DFT results

When Co₃GeN [Cmcm, orthorhombic] is calculated with r2SCAN, the n(N 2p) per atom summed over filled states is 4.2 and the EF-referenced center of mass of the occupied N 2p partial DOS is -6.54 eV.

When FeMnVTi [F4̄3m, cubic] is calculated with r2SCAN, the n(Ti 3d) per atom summed over filled states is 3.0, the EF-referenced center of mass of the occupied Ti 3d partial DOS is -1.90 eV, the n(V 3d) per atom summed over filled states is 3.9, the EF-referenced center of mass of the occupied V 3d partial DOS is -2.13 eV, the n(Mn 3d) per atom summed over filled states is 5.9 and the EF-referenced center of mass of the occupied Mn 3d partial DOS is -2.21 eV.

When In₈Ca₃ [C2/m, monoclinic] is calculated with r2SCAN, the n(In 5s) per atom summed over filled states is 1.2, the EF-referenced center of mass of the occupied In 5s partial DOS is -5.72 eV, the n(In 5p) per atom summed over filled states is 2.3 and the EF-referenced center of mass of the occupied In 5p partial DOS is -2.94 eV.

When TiTlCsTe₃ [C2/c, monoclinic] is calculated with r²SCAN+rVV10, the n(Cs 5p) per atom summed over filled states is 6.0, the cesium 5p band centre (filled states only, valence band top at zero) is -8.79 eV, the n(Tl 6s) per atom summed over filled states is 1.9, the thallium 6s band centre (filled states only, valence band top at zero) is -5.08 eV, the n(Tl 6p) per atom summed over filled states is 1.2 and the n(Ti 3d) per atom summed over filled states is 2.7.

We ran r²SCAN+rVV10 on GeSe₂ [Fdd2, orthorhombic] and found that its n(Ge 4s) per atom summed over filled states is 1.3, its germanium 4s band centre (filled states only, valence band top at zero) is -9.33 eV, its n(Ge 4p) per atom summed over filled states is 2.3, its n(Se 4p) per atom summed over filled states is 4.3 and its selenium 4p band centre (filled states only, valence band top at zero) is -2.09 eV.

We ran r²SCAN+U on Li5Mn6O12 [P1] and found that its n(Mn 3d) per atom summed over filled states is 4.9, its manganese 3d band centre (filled states only, valence band top at zero) is -3.87 eV, its n(O 2p) per atom summed over filled states is 5.1 and its oxygen 2p band centre (filled states only, valence band top at zero) is -3.55 eV.

We ran r2SCAN on In₅Zn₂Mg₄ [P2/m, monoclinic] and found that its n(Zn 3d) per atom summed over filled states is 10, its EF-referenced center of mass of the occupied Zn 3d partial DOS is -7.78 eV, its n(In 5s) per atom summed over filled states is 1.4, its EF-referenced center of mass of the occupied In 5s partial DOS is -5.34 eV, its n(In 5p) per atom summed over filled states is 2.6 and its EF-referenced center of mass of the occupied In 5p partial DOS is -3.14 eV.

We ran r²SCAN+rVV10 on NbTeSe [R3m, rhombohedral] and found that its n(Se 4p) per atom summed over filled states is 4.3 and its EF-referenced center of mass of the occupied Se 4p partial DOS is -3.30 eV.